DFT results

PBEsol, quasi-harmonic to first order, at constant pressure, with the electrons' part, if any gives ScZrN2 (R-3m) a molar heat capacity C_p at 300 K using the PBEsol functional of 78.4 J/(mol K).

r²SCAN, harmonic, at constant volume gives lutetium tantalate (LuTaO4) (Pnna) a harmonic heat capacity C_V at 298 K (r2SCAN) of 113.4 J/(mol K).

a learned potential, harmonic, at constant volume, on a structure that the potential relaxed and DFT didn't gives Tl2PtBr4 (P4/mmm) a harmonic heat capacity at 298 K by a learned potential of 170.1 J/(mol K).

PBEsol, harmonic gives KAgBi2S4 (Cmc21) a phonon entropy at 298 K calculated with the PBEsol functional of 328.0 J/(mol K), a PBEsol frequency of the softest cell-doubling mode (negative values denote imaginary modes) of 15 cm^-1, a PBEsol wavenumber of the highest mode at q = 0 with no LO-TO correction of 272 cm^-1, a PBEsol mean phonon frequency ⟨ω⟩ of 137 cm^-1, a harmonic ZPVE at the GGA-PBEsol level of 25.4 meV per atom and an edge ratio ν_high/ν_low of the lowest-frequency vibrational band gap calculated with PBEsol (1 if no gap opens) of 1.